Calculated properties

With r2SCAN+rVV10, we obtain for monoclinic C₅H₁₁N₃S in P2₁/c an energy above the convex hull of 174 meV per atom, an E_coh of 4.19 eV/atom and a ρ_calc of 1.34 g/cm³. With r2SCAN with HSE06 band edges, we obtain for the diamond(111)/Nb₃Ge interface (remark: this method failed its lab check) an E_c − E_F at the interface of 3.99 eV and an E_F − E_v at the interface of 1.31 eV. With r2SCAN+rVV10, we obtain for orthorhombic Ca₄SbNSe in Cmcm a band gap pressure coefficient of -46.2 meV/GPa, a calculated hydrostatic deformation potential of the gap (dE_g/dlnV) of 2.54 eV, a calculated volume deformation potential of the minimum direct band gap of 2.17 eV and a bulk modulus B of 54.9 GPa. Calculations on the Pt₃Sn(111)/tetragonal zirconia-type HfO₂(001) interface with r2SCAN+rVV10 (remark: this method failed a lab check: a work of adhesion's change between two substrates) yield an interface separation energy of 0.83 J/m2, a work of adhesion (lesser of the work of separation and twice the metal surface energy) of 0.83 J/m2 and an equilibrium contact angle of 121 °.